Simulation summary

r2SCAN+rVV10 predicts that MnMoSb2 (No. 156) has a density of 7.20 g/cm³, an energy above competing phases of 62 meV/atom, a cohesive energy of 3.83 eV/atom and a states at Fermi level of 0.35 per eV per atom.
r2SCAN+U+rVV10 predicts that CoBr2·6H2O (No. 12) has a density of 2.57 g/cm³. Experimentally, it has a density of 2460 kg/m³, or 2.46 g/cm³ (298 K).